Calculated properties

Calculations on Al4 Ga1 N2 Sb3 in R3m, rhombohedral with PET-OMat-S (machine-learned potential) yield a volume per atom of 21.2 Å³ per atom.
Calculations on Hf1 Sc3 Zr2 in Pmmn, orthorhombic with r²SCAN yield an elastic stiffness C11 of 93.8 GPa, an elastic stiffness C12 of 62.1 GPa, an elastic stiffness C13 of 59.0 GPa, an elastic stiffness C22 of 130 GPa, an elastic stiffness C23 of 22.9 GPa and an elastic stiffness C33 of 116 GPa.
With r²SCAN, we obtain for In1 Na3 O8 P2 in C2/m, monoclinic a VBM shift per unit temperature at 300 K excluding lattice expansion of 0.64 meV/K, a ZPR_v at fixed lattice constants of 378 meV and a phonon-induced shift of the valence band top at T = 300 K in a fixed cell of 494 meV.
Calculations on HfTiSSe3 in P3m1 (at 1.5 GPa) with rVV10 yield a N(E) within ~0.2 eV of EF of 0.188 states/eV per atom.
Calculations on In(101) on top of Al-terminated AlB₂(0001) with r2SCAN+rVV10 yield an interfacial cleavage energy of 1.12 J/m2, an effective work of adhesion min(W_sep, 2γ_metal) of 1.03 J/m2, a θc of 0 deg and an interfacial spacing d of 2.44 Å.
With r²SCAN, we obtain for K3LiBe2H8 in P-3m1 a volume per atom of 12.6 Å³ per atom.
Calculations on C40 tantalum digermanide with r²SCAN yield a N(E) within ~0.2 eV of EF of 0.347 states/eV per atom.
Calculations on CdP2O6 in C2/c with r²SCAN yield a mean Bader effective charge QB of Cd of 1.49 e, a mean Bader effective charge QB of P of 3.88 e and a mean Bader effective charge QB of O of -1.54 e.
With HSE06 + SOC, we obtain for electrons as charge carriers in half-Heusler ScPtBi a thermoelectric power (TEP) at 600 K with doping of 1e+18 per cubic centimetre of 2 uV/K, a thermoelectric power (TEP) at 600 K with doping of 1e+19 per cubic centimetre of -54 uV/K and a thermoelectric power (TEP) at 600 K with doping of 1e+20 per cubic centimetre of -105 uV/K.
With rev-vdW-DF2, we obtain for Ba1 Pd1 Te1 in P-6m2, hexagonal a N(E) within ~0.2 eV of EF of 0.136 states/eV per atom, an arithmetic mean of the Voigt and Reuss shear moduli of 24.14 GPa, a Hill Young's modulus EH of 62.80 GPa, a C11 of 99.48 GPa, a C12 of 57.73 GPa and a C13 of 26.11 GPa.
Experiment gives B2O3 (amorphous) a bulk modulus of 12.1 GPa (293 K). Calculations on α-boric oxide with r²SCAN yield a bulk modulus B of 51 GPa.
With r2SCAN+rVV10, we obtain for Ni1 S2 Se4 Ta2 in C2/m, monoclinic an unscreened intraband plasma energy of 2.18 eV, a smallest principal Drude plasma energy ħω_p of 0.30 eV, an energy of the lowest plasmon mode of 9.26 eV, a solar-weighted absorptance of an optically thick sample of 64 %, a fraction of daylight transmitted by a 10-nm-thick film of 42 % and a hyperbolic spectral bandwidth Δ(ħω) of 0.40 eV.
With r²SCAN, we obtain for Al9 Ba1 Cu2 in I4₁/amd, tetragonal a DOS at the Fermi level of 0.35 per eV per atom.
Calculations on I2 K1 Tl1 in R-3m, rhombohedral with r2SCAN+rVV10 yield an E_hull of 15 meV per atom, a cohesive energy Ec of 2.74 eV/atom, a ρ of 4.84 g/cc and a formation energy per atom including spin-orbit coupling of -1.143 eV/atom.
With r²SCAN, we obtain for the (001) surface plane of Al3 N4 Sc1 in Cm, monoclinic (terminated by N over Al) an average surface energy of the two slab faces of 2.57 J/m2 and a mean surface stress (fxx + fyy)/2 (tension positive) of 1.1 N/m.
With r2SCAN+rVV10, we obtain for TlOCl in Pmmn a DOS effective mass m*_DOS (holes) of 7.1 mₑ, an effective density of states for holes at T = 300 K of 4.8e+20 cm⁻³ and a splitting of the top two valence bands of 0.00 eV.
Calculations on Ruddlesden–Popper Ba₃Zr₂O₇ (absolute temperature 300 K) with r²SCAN yield a κL,a of 3.9 W/m·K, a κ_lat (b axis) of 3.9 W/m·K and a κph ∥ c of 2.0 W/m·K.
Calculations on K1 O3 Rb5 in P2/m, monoclinic with HSE06 yield a calculated lowest direct bandgap of 2.83 eV and a calculated Eg (with SOC) of 2.79 eV.
With r²SCAN, we obtain for Al1 Y8 in I4/mmm, tetragonal a maximum local spin magnetic moment μ_spin within a sphere of 0.32 μB and an energy difference E_non-AM − EAM between the most stable non-altermagnetic and altermagnetic orders of -15 meV per magnetic atom.
Calculations on C10H10Br2Cl4N2O2U in C2/m with r2SCAN+rVV10 yield a hole effective mass at 7 degrees from the crystallographic c direction of 15 mₑ, a mh* (∥ b) of 38 mₑ and a hole eff. mass (7° from bc-plane normal) of 40 mₑ.
With r2SCAN+rVV10, we obtain for K₂PtS₂(001) (Immm) on top of BaO(100) (Fm-3m) a work of separation (WoS) of 0.39 J/m2, a minimum distance across the interface d_min of 2.55 Å and an interfacial dipole energy of -1.04 eV.
Calculations on As3 Se2 Te1 Y6 in C2/m, monoclinic with r2SCAN+rVV10 yield a volume per atom of 25.0 Å³ per atom.
With r²SCAN, we obtain for O5 P1 Ru1 in C2/c, monoclinic (absolute temperature 300 K) a lattice contribution to the thermal conductivity along a within one grain of size 100 nm of 8.2 W/m·K, a κL ∥ b (within one 100 nm grain) of 3.2 W/m·K and a phonon thermal conductivity in the c direction inside one 100 nm grain of 10 W/m·K.
Calculations on Cs2 F12 Mo3 Rb1 in R-3m, rhombohedral with r2SCAN+U yield an electron occupation of the 2p subshell per fluorine atom of 5.7 and a DOS-weighted average of E − E_VBM over occupied F 2p states of -4.50 eV.
With r2SCAN+rVV10, we obtain for Cd1 Hg2 S1 Se2 in Cm, monoclinic a net magnetization of 0.00 μ_B/atom.
Calculations on Y3Cu3Si in C2/m with r²SCAN yield a shortest Cu–Si bond length of 2.39 Å, a Cu–Cu nearest-neighbor distance of 2.52 Å and a shortest Y–Cu bond length of 2.88 Å.
With r²SCAN, we obtain for B2 Pd7 Sr3 in R-3m, rhombohedral a Tc with μ* = 0.10 of 0.00 K and a Tc with μ* = 0.16 of 0.00 K.
With r²SCAN, we obtain for Mo3 V5 in Cmmm, orthorhombic a spectral position of the reflectivity minimum of 420 nm and a reflectance at the dip minimum of 53 %.
Calculations on S incorporated on the O sublattice paired with Zr incorporated on the Hf sublattice in monoclinic hafnium dioxide in P2₁/c, monoclinic with PBE0 yield a pair binding energy (energy cost of separating the pair) for S_O•••• + Zr_Hf× -> (S_O–Zr_Hf)•••• of -0.03 eV, a pair binding energy (energy cost of separating the pair) for S_O•• + Zr_Hf× -> (S_O–Zr_Hf)•• of 0.04 eV, a pair binding energy (energy cost of separating the pair) for S_O× + Zr_Hf× -> (S_O–Zr_Hf)× of 0.04 eV and a pair binding energy (energy cost of separating the pair) for S_O′ + Zr_Hf× -> (S_O–Zr_Hf)′ of 0.32 eV.
With r2SCAN+U, we obtain for Ba7 Ca2 Mn5 O20 in C2, monoclinic a formation energy of -2.64 eV/atom.
With r²SCAN, we obtain for Ca2RhCuSn4 in Amm2 (remark: metallic, and in good metals electrons carry most of the heat) a K/μ of 2.19, a longitudinal wave speed cL of 3.94 km s⁻¹, a transverse wave speed cT of 2.10 km s⁻¹, a Debye velocity of 2.34 km s⁻¹, a ΘD of 247 K and a minimum lattice thermal conductivity of 0.57 W/m·K.
Calculations on CaRuB4 in Cmmm with r²SCAN yield a Ca 3d partial density of states at the Fermi level per eV per Ca atom of 0.12, a Ru 4d partial density of states at the Fermi level per eV per Ru atom of 1.06 and a B 2p partial density of states at the Fermi level per eV per B atom of 0.14.